First-principles data

Task: estimate the r2SCAN+U+rVV10 and HSE06 result for chromium oxybromide (Pmmn).
Answer: electronic permittivity 4.53, ionic permittivity 2.56, refractive index 2.13, birefringence 0.305, reflectance below the gap 0.130 and electronic polarisability 6.74 Å³ per formula unit

Q: What does DFT (r2SCAN) give for Sr5Nb4O15 (P-3c1)?
A: The electronic permittivity is 4.49, the ionic permittivity is 60.0, the refractive index is 2.12, the birefringence is 0.137, the reflectance below the gap is 0.129 and the electronic polarisability is 41.0 Å³ per formula unit.

Q: What does hybrid DFT (HSE06) give for Mg<sub>7</sub>Al<sub>22</sub>O<sub>40</sub> (magnesium aluminum oxide) (Cm)?
A: The electronic permittivity is 2.91, the refractive index is 1.71, the birefringence is 0.007, the reflectance below the gap is 0.068 and the electronic polarisability is 60.0 Å³ per formula unit.

Task: estimate the DFT (r2SCAN) result for Bi<sub>14</sub>O<sub>16</sub>(SeO<sub>4</sub>)<sub>5</sub> (C2).
Answer: electronic permittivity 4.87, ionic permittivity 29.5, refractive index 2.21, birefringence 0.089, reflectance below the gap 0.142 and electronic polarisability 110 Å³ per formula unit

Task: estimate the hybrid DFT (HSE06) result for KNiH<sub>9</sub>C<sub>2</sub>O<sub>10</sub> (P-1).
Answer: electronic permittivity 2.38, refractive index 1.54, birefringence 0.142, reflectance below the gap 0.045 and electronic polarisability 15.4 Å³ per formula unit

Q: What does r2SCANh give for Al2SnO5 (Cmcm)?
A: The electronic permittivity is 3.14, the lowest optical vibration at Γ is 123 cm⁻¹ and the highest vibration at Γ, with the longitudinal shift is 933 cm⁻¹.

Task: estimate the hybrid DFT (HSE06) result for magnesium sulfide (R3m).
Answer: electronic permittivity 3.73, refractive index 1.93, birefringence 0.020, reflectance below the gap 0.101 and electronic polarisability 5.16 Å³ per formula unit
Measurements on MgS (Fm-3m) find a refractive index of 2.271 (at 589 nm, 298 K). Measurements on MgS (rock-salt, Fm-3m) find an electronic permittivity of 5.11.

Task: estimate the HSE06, on the structure from r2SCAN+U result for MnTiSiO5 (C2/c).
Answer: electronic permittivity 4.08

Task: estimate the hybrid DFT (HSE06) result for calcium orthoborate (Pnnm).
Answer: electronic permittivity 2.76, refractive index 1.66, birefringence 0.024, reflectance below the gap 0.062 and electronic polarisability 12.0 Å³ per formula unit

Task: estimate the r2SCAN and r2SCAN+rVV10 result for Sn<sub>2</sub>SeS (Pmn2<sub>1</sub>).
Answer: electronic permittivity 13.8, ionic permittivity 15.4, refractive index 3.71, birefringence 0.264, reflectance below the gap 0.331 and electronic polarisability 20.0 Å³ per formula unit

Q: What does PBE+D3 give for anglesite (lead(II) sulfate) (remark: D3 may have made this false)?
A: The electronic permittivity is 3.73.

Q: What does DFT (r2SCAN) give for CaCu<sub>2</sub>O<sub>4</sub> (calcium copper oxide) (Pmna)?
A: The electronic permittivity is 6.56, the ionic permittivity is 3.37, the refractive index is 2.56, the birefringence is 0.797, the reflectance below the gap is 0.192 and the electronic polarisability is 13.2 Å³ per formula unit.

Q: What does r2SCAN+U and HSE06 give for AgNi<sub>2</sub>F<sub>6</sub> (silver nickel fluoride) (P4<sub>2</sub>/mnm) (remark: has imaginary modes)?
A: The electronic permittivity is 2.94, the refractive index is 1.71, the birefringence is 0.007, the reflectance below the gap is 0.069, the electronic polarisability is 10.3 Å³ per formula unit and the highest polar longitudinal frequency is 534 cm-1.

Task: estimate the DFT (r2SCAN) result for KSbO3 (R-3).
Answer: electronic permittivity 3.02, ionic permittivity 4.06, refractive index 1.74, birefringence 0.166, reflectance below the gap 0.073 and electronic polarisability 7.40 Å³ per formula unit

Task: estimate the DFT (r2SCAN) result for Pb<sub>2</sub>(SeO<sub>4</sub>)F<sub>2</sub> (C2/c).
Answer: electronic permittivity 3.76, ionic permittivity 24.3, refractive index 1.94, birefringence 0.020, reflectance below the gap 0.102 and electronic polarisability 15.6 Å³ per formula unit

Q: What does BLYP give for BaNd<sub>2</sub>Ti<sub>3</sub>O<sub>10</sub> (barium neodymium titanium oxide) (P2<sub>1</sub>/m)?
A: The electronic permittivity is 5.24.

Q: What does hybrid DFT (HSE06) give for BaTeS<sub>2</sub> (Imm2)?
A: The electronic permittivity is 5.35, the refractive index is 2.31, the birefringence is 0.279, the reflectance below the gap is 0.157 and the electronic polarisability is 17.2 Å³ per formula unit.

Task: estimate the r2SCAN and r2SCAN+rVV10 result for BaMg<sub>2</sub>BiSb (barium magnesium bismuth antimonide) (P3m1).
Answer: electronic permittivity 9.58, ionic permittivity 5.51, refractive index 3.09, birefringence 0.003, reflectance below the gap 0.262 and electronic polarisability 29.1 Å³ per formula unit

Q: What does hybrid DFT (HSE06) give for Sr2TeF2 (I4/mmm)?
A: The electronic permittivity is 4.09, the refractive index is 2.02, the birefringence is 0.260, the reflectance below the gap is 0.115 and the electronic polarisability is 13.8 Å³ per formula unit.

Q: What does r2SCAN and r2SCAN+rVV10 give for Sr<sub>4</sub>Bi<sub>2</sub>O (strontium bismuth oxide) (I4/mmm) (remark: has imaginary modes)?
A: The electronic permittivity is 8.10, the refractive index is 2.85, the birefringence is 0.113, the reflectance below the gap is 0.230, the electronic polarisability is 36.6 Å³ per formula unit and the highest polar longitudinal frequency is 328 cm-1.

Q: What does hybrid DFT (HSE06) give for Ba2ZnF6 (I4/mmm)?
A: The electronic permittivity is 2.43, the refractive index is 1.56, the birefringence is 0.009, the reflectance below the gap is 0.048 and the electronic polarisability is 10.4 Å³ per formula unit.

Q: What does DFT (r2SCAN) give for LiErW<sub>2</sub>O<sub>8</sub> (lithium erbium tungsten oxide) (P2/c)?
A: The electronic permittivity is 4.07, the refractive index is 2.02, the birefringence is 0.080, the reflectance below the gap is 0.114 and the electronic polarisability is 17.3 Å³ per formula unit.

Task: estimate the r2SCAN+U and HSE06 result for monazite lanthanum chromate(V).
Answer: electronic permittivity 4.24, ionic permittivity 12.4, refractive index 2.06, birefringence 0.136, reflectance below the gap 0.120 and electronic polarisability 10.2 Å³ per formula unit

Task: estimate the hybrid DFT (HSE06) result for Ba2YNbO6 (Fm-3m).
Answer: electronic permittivity 4.20, refractive index 2.05, birefringence 0.000, reflectance below the gap 0.118 and electronic polarisability 18.6 Å³ per formula unit